Computed values

Calculations on K3Ca2NpSe6 in C2/m with r2SCAN+rVV10 yield a volume of the conventional unit cell of 697.4 Å³ and a number of atoms in the cell of 24.
Calculations on Nb2Mo5 in C2/m with r2SCAN yield a volume of the conventional unit cell (14 atoms) of 227.3 Å³ and a volume per atom of 16.24 Å³.
With SevenNet-l3i5 (machine-learned potential), we obtain for HfO$_{6}$SrTi$_{2}$ in No. 123 a volume of the conventional unit cell (Z = 1) of 116.1 Å³.
With r2SCAN, we obtain for In2Al2NSb3 in R3m a volume of the conventional unit cell (hexagonal axes, 24 atoms) of 649.2 Å³.
Calculations on Se$_{5}$Te$_{2}$Zn$_{7}$ in No. 160 with PBEsol yield a volume of the conventional unit cell (hexagonal axes, 42 atoms) of 1006 Å³.
Calculations on PtTa in No. 51 with HSEsol yield a volume of the conventional unit cell (Z = 2) of 63.07 Å³ and a volume per atom of 15.77 Å³.
Calculations on Sc$_{3}$Se$_{2}$Te$_{2}$ in No. 12 with r2SCAN+D3(BJ) yield a volume of the conventional unit cell of 356.1 Å³ and a number of atoms in the cell of 14.
Calculations on LiIrGa2 in Fm-3m with PET-OMAD-S (machine-learned potential) yield a volume of the conventional unit cell (Z = 4) of 217.3 Å³ and a volume per atom of 13.58 Å³.